Simulation summary

Li2Au5Cd (space group I4/mmm, No. 139) | DFT-r2SCAN | density of electronic states at ε_F 0.29 per eV per atom
tetragonal CuGaTe2(110) on top of cubic BaSnO3(100), lattice match 2 | r2SCAN+rVV10 | work of separation (WoS) 0.901 J m-2 | shortest interatomic distance across the interface 1.91 Å | interfacial dipole 0.638 eV
C9H6O (space group P212121, No. 19) | r2SCAN+rVV10 | Pugh ratio (K/G) 2.53 | longitudinal acoustic velocity 3.84 km s⁻¹ | shear-wave speed c_s 1.95 km s⁻¹ | mean sound speed 2.19 km s⁻¹ | Debye characteristic temperature 303 K | minimum lattice thermal conductivity κ_min 0.93 W m⁻¹ K⁻¹
Fr3Ru2O8 (space group R-3m, No. 166) | DFT-r2SCAN | Ru-site V_zz 6.38 ×10²¹ V/m² | EFG asymmetry (Ru) 0.00 | Ru quadrupolar coupling magnitude 70.9 MHz | highest Ru NQR frequency 21.3 MHz
ScPdGa (space group P-62m, No. 189) | DFT-r2SCAN | ΔH_f -0.89 eV/atom
Ag2Zn3F8 (space group C2/m, No. 12) | DFT-r2SCAN | Ag-site V_zz 3.40 ×10²¹ V/m² | EFG asymmetry (Ag) 0.53
Ce2Ni7P4 (space group Pmn21, No. 31) | DFT-r2SCAN (remark: metallic, and in good metals electrons carry most of the heat) | Pugh ratio (K/G) 2.16 | longitudinal acoustic velocity 5.63 km s⁻¹ | shear-wave speed c_s 3.01 km s⁻¹ | mean sound speed 3.36 km s⁻¹ | Debye characteristic temperature 419 K | minimum lattice thermal conductivity κ_min 1.1 W m⁻¹ K⁻¹
Y3Sc2GaN6 (space group P4/mmm, No. 123) | LDA (VWN) (remark: doubtful: the gap is so narrow that the bands may be crossed or inverted) | calculated energy band gap 0.10 eV
HgMnO3 (space group P-1, No. 2) | r2SCAN+U | distance to the convex hull 44 meV per atom | crystallographic density D_x 8.42 g/cc | formation enthalpy with spin-orbit coupling -1.251 eV/atom
Sc6TeSe3S2 (space group C2/m, No. 12) | DFT-r2SCAN | free-carrier plasma energy without interband screening 3.06 eV | lowest principal unscreened plasma frequency 2.35 eV | energy of the lowest plasmon mode 18.45 eV | −ε′/ε″ (633 nm) 0.82 | solar absorptance α_s (opaque) 46 % | luminous transmittance T_lum for a 10 nm thin film 66 %
TiAl(101)–Y2SiO5(001) (X2 oxyorthosilicate structure) interface | r2SCAN+rVV10 | equilibrium interfacial distance d_0 1.41 Å
NaMgSbS3 (space group P21/m, No. 11) | r2SCAN+rVV10 | distance to the convex hull 58 meV per atom | crystal binding energy relative to isolated atoms 3.55 eV/atom | crystallographic density D_x 3.54 g/cc | formation enthalpy with spin-orbit coupling -1.045 eV/atom
Cs2SI4Br2 (space group I4/mmm) | DFT-HSE06 | calculated energy band gap 1.28 eV
I41/a BaWO4(001) on Cmcm Sr3Sn2O7(100) | r2SCAN+rVV10 | work of separation (WoS) 0.906 J m-2 | shortest interatomic distance across the interface 2.44 Å | interfacial dipole 1.46 eV
Gd2Ge2O7 (space group C2/m) | DFT-r2SCAN | d_NN(Ge–O) 1.74 Å | d_NN(Gd–O) 2.28 Å
MgCo3O6 (space group C2, No. 5) | r2SCAN+U | elastic stiffness constant C46 9.1 GPa